BiGa$_2$S$_4$ (space group P4/nnc), 300 K | r2SCAN | 50% quantile of the κ$_L$-weighted phonon frequency distribution for a 100 nm grain size: 57 cm^-1 | 90% quantile of the κ$_L$-weighted phonon frequency distribution for a 100 nm grain size: 127 cm^-1
Al3O4F (space group Cc), at 300 K | r2SCAN | 50% quantile of the κ$_L$-weighted phonon frequency distribution for a 100 nm grain size: 152 cm^-1 | 90% quantile of the κ$_L$-weighted phonon frequency distribution for a 100 nm grain size: 368 cm^-1